Computed values

At the r²SCAN+D3 level, HgCdSBr (Cmmm) shows a unit cell volume of 862.1 Å³ and a number of formula units Z of 8.

According to r²SCANh, Li4Br3Cl (R-3m) has a cell volume V (hexagonal axes, 24 atoms) of 470.6 Å³.

According to PBEsol, dimanganese silicate (Fd-3m) (remark: not the ground state) has a unit cell volume (Z = 8) of 580.5 Å³.

According to r²SCAN+rVV10, RbNaPb2I6 (R3) has a unit cell volume (hexagonal axes, 30 atoms) of 1322 Å³.

According to r²SCAN+U, Ni5O6 (C2/m) has a cell volume V of 211.4 Å³ and a number of atoms in the cell of 22.

According to PBEsol, Cu2ScAlO4 (R-3m) has a volume of the conventional unit cell (hexagonal axes, 48 atoms) of 541.2 Å³.

According to LDA, Ge3Sn (P-3m1) has a conventional cell volume of 203.8 Å³ and a number of formula units Z of 2.

At the r²SCAN level, La2Zr2O7 (C2/m) shows a unit-cell volume of 401.1 Å³ and a number of atoms in the cell of 22.